Computed values

crystal; symmetry; system; theory; remark; total magnetic moment per atom [μB/atom]
Fe3Ta2V; R-3m; -; r²SCAN; -; 0.00
Mo3PbTc4Zr2; P4/mmm; -; PBEsol; -; 0.00
NbCoCuGa; F-43m; -; r²SCAN; -; 0.00
Li2N6Ta3U; C2/m; -; r²SCAN; -; 0.00
CuCrP2S6; P21/c; -; r2SCAN+rVV10; -; 0.00
Hf3STe5; P3m1; -; r²SCAN; -; 0.00
RuRh4Ni5; P3m1; -; TM; -; 0.41
Cs3Hf12N16; P321; -; r2SCAN+rVV10; -; 0.00
Zr4CoRh5Sn4; Pm; -; r²SCAN; -; 0.14
S6SnV2; C2/m; magnetic moments reversed on every other (010) plane; r2SCAN+D3(BJ); -; 0.00
Al2Co3Ti(010) surface; Cmmm; 12.2 Å thin film; r²SCAN; -; 0.23
Ba3FeSb2O6; C2/m; -; r2SCAN+U; -; 0.00
Ba2EuSbO6; Fm-3m; -; B3LYP; in its own antiferromagnetic order; 0.00
AuNNi3; Pm-3m; -; r²SCAN; -; 0.17
K2O12Os3Ru; C2; -; r²SCAN; -; 0.00
Ti2Zn3; P4/m; -; r²SCAN; -; 0.00